Simulation summary

Compound & Space group & Case & Method & Remark & Result \\
\hline
Au2(Se2O5)(SeO3)2 & C2/c & Cl on O's site, site 8f at 0.13 0.05 0.75 & r²SCAN with HSE06 band edges & further charges may be stable & number of unpaired electrons in the +1 charge state 0.00; number of unpaired electrons in the 0 charge state 1 \\
In3Pt12Pd & P4/mmm & - & r2SCAN meta-GGA & - & ΔHf -0.33 eV per atom \\
C14H18N2O5Zn & C2/c & - & r²SCAN with spin–orbit coupling & - & energy separation of the spin-split valence bands 0.00 meV; valence-band spin-splitting coefficient α 0.00 eV Å; spin splitting ΔCB 0.00 meV; spin-splitting coefficient αCB 0.00 eV Å \\
Pt6Pd5Co & Immm & - & r2SCAN meta-GGA & - & saturation magnetisation μ_0M_s 0.37 T; spin polarisation at the Fermi level -33 % \\
ordered Mg0.25Zn0.75Co & P4/mmm & - & TM & - & net magnetization 0.73 Bohr magnetons per atom \\
CsU2S4 & P2/m & - & r²SCAN+rVV10 & - & cohesive energy 5.37 eV per atom; density 5.22 g/cm3; formation enthalpy with spin-orbit coupling -1.778 eV per atom \\
GaLaSi & Pmma & - & r2SCAN meta-GGA & - & second-order elastic constant C44 65.6 GPa; second-order elastic constant C55 59.7 GPa; second-order elastic constant C66 60.3 GPa \\
Mn2Ni4PtPd & Pmmm & +0.75% biaxial strain in the (001) plane & PBEsol+DMFT & - & long-time d-shell moment in the paramagnet (maximum over sites) 3.735 Bohr magnetons; maximum short-time (τ = 0) d-shell moment 3.863 Bohr magnetons \\
GaPt3Sr4 & Pmm2 & - & r2SCAN meta-GGA & - & shear modulus G 21.2 GPa; tensile modulus 55.3 GPa; Poisson's ratio σ 0.30; density 7.52 g/cm3; inverse volume compressibility 46.4 GPa; elastic anisotropy (universal index) 0.12 \\
Sr3FeWO7 & I4mm & - & r²SCAN+U & - & shear modulus G 69 GPa; tensile modulus 176 GPa \\
CaLaO4B & Pnma & - & r2SCAN meta-GGA & - & Ca a-axis RMS displacement at 298 K 0.090 Å; r.m.s. amplitude of vibration of calcium parallel to the b axis at 298 K 0.096 Å; rms displacement of Ca along c at 298 K 0.087 Å; La a-axis RMS displacement at 298 K 0.073 Å; r.m.s. amplitude of vibration of lanthanum parallel to the b axis at 298 K 0.068 Å; rms displacement of La along c at 298 K 0.081 Å \\
Pd4Hf3P4 & Pm & - & r2SCAN meta-GGA & - & Hf 5d PDOS at EF (states/eV/Hf atom) 0.15; Pd 4d PDOS at EF (states/eV/Pd atom) 0.058; P 3p PDOS at EF (states/eV/P atom) 0.055 \\
SnMgSr & Pnma & - & r2SCAN meta-GGA & without LO-TO splitting & highest optical phonon frequency at Γ 231 1/cm \\
SnFeSc2C & P4/mmm & - & r2SCAN meta-GGA & - & principal component of the electric field gradient at the tin site -7.53 ×10²¹ V/m²; quadrupole asymmetry parameter for tin 0.05; principal component of the electric field gradient at the carbon site -0.48 ×10²¹ V/m²; quadrupole asymmetry parameter for carbon 0.27 \\
NpFeAc2O8 & P-1 & - & HSE06 hybrid DFT & - & highest Fe on-site moment magnitude within atom-centered spheres 2.55 Bohr magnetons \\
Pd3Sn(110) on a ZnAl2O4(110) substrate & - & - & r²SCAN+rVV10 & this method failed a lab check: work of separation & W_sep 1.43 J m-2 \\
B25C6N25 & Pm & - & rev-vdW-DF2 & - & density 2.31 g/cm3; formation energy with respect to competing phases 55 meV per atom \\
In3Se4 & C2/m & - & r²SCAN+rVV10 & - & plasma frequency 2.74 eV; square root of the mean-square Fermi velocity 6.68 ×10⁵ m/s; interconnect figure of merit ρλ 45.9 ×10⁻¹⁶ Ω m²; lowest Drude plasma frequency 1.50 eV; ωp,max 3.49 eV; ρλ product along the best axis 27.7 ×10⁻¹⁶ Ω m² \\
Na3SnSi3O9F & C2/m & - & r2SCAN meta-GGA & - & gravimetric heat capacity at constant volume (298 K) 0.680 J/g·K \\
In3Pd4Zr & P4/mmm & - & r2SCAN meta-GGA & - & absorption cross section per unit volume of a small sphere in water from 400 to 700 nm 14 μm²/μm³; absorption cross section per unit volume of a small sphere in water from 700 to 1350 nm 8.1 μm²/μm³ \\
CO2 (carbon dioxide) & C2/c & P = 3 GPa & r²SCAN+D3(BJ) & - & electron effective mass 0.68 mₑ \\
bixbyite gadolinium oxide & - & vacancy-mediated O self-diffusion, ion charge: -2, path: the easiest & r²SCAN on a learned potential's paths & - & migration barrier Em 0.94 eV \\
In2AuCuPd6 & C2 & superlattice period 1 + 1 & r2SCAN meta-GGA & - & density 11.88 g/cm3; mean nearest-neighbour (NN) spacing 2.740 Å; lattice parameter along the a axis 4.722 Å; unit cell dimension b 14.58 Å; cell length c 4.724 Å; interaxial angle β in the conventional cell 104.0 degrees \\
HgCd2MgS4 & P3m1 & - & DFT (PBEsol) & doubtful & one-third of the trace of the high-frequency dielectric tensor 6.592; isotropic average of the lattice thermal conductivity tensor at 300 K 4.253 W/m-K; phonon thermal conductivity κph in the plane normal to c at 300 K 5.362 W/m-K; average lattice thermal conductivity of the isotopically pure crystal at 300 K 4.367 W/m-K; n∞ (orientational average) 2.567 \\